| formula | space group | method | remark | result |
|---|---|---|---|---|
| cubic GeAs<sub>4</sub>Se<sub>8</sub> | F-43m | r2SCAN+rVV10 | - | total spin moment per formula unit 0.00 μB |
| monoclinic magnesium chromium oxide (MgCrO<sub>3</sub>) | Pc | r2SCAN+U+rVV10 | the magnetic order is undecided | net magnetic moment 2.0 μB per formula unit |
| AlSi2C2N | R3m | DFT-r2SCAN | - | magnetic moment per formula unit 0.00 μB |
| orthorhombic thallium mercury chloride (TlHgCl<sub>3</sub>) | Pnma | DFT-r2SCAN | - | magnetic moment 0.00 μB per formula unit |
| Hf3Cu4 | I4/mmm | DFT-r2SCAN | the magnetic order is undecided | net moment 0.29 μB per formula unit |
| cubic lithium thallium lutetium fluoride (LiTl<sub>2</sub>LuF<sub>6</sub>) | Fm-3m | DFT-r2SCAN | - | magnetic moment per formula unit 0.00 μB |
| trigonal intermetallic PtCuGa<sub>3</sub> | P3m1 | r2SCAN+rVV10 | - | magnetic moment per formula unit 0.00 μB |
| orthorhombic strontium manganese fluoride (SrMn<sub>2</sub>F<sub>6</sub>) | Pnma | r2SCAN+U | - | magnetic moment 0.00 μB per formula unit |
| orthorhombic holmium ruthenium germanide (Ho<sub>3</sub>Ru<sub>2</sub>Ge<sub>3</sub>) | Cmcm | r2SCAN+rVV10 | 4f moments left out | total spin moment 0.00 μB per formula unit |
| Pt2Ge | Fm-3m | DFT-r2SCAN | - | total spin moment 0.00 μB per formula unit |
| Ba6RuSb2 | Fm-3m | r2SCAN+rVV10 | - | total spin moment 0.00 μB/formula unit |
| trigonal CaGe<sub>2</sub>Cl<sub>4</sub> | P-3m1 | r2SCAN+rVV10 | - | total spin moment per formula unit 0.00 μB |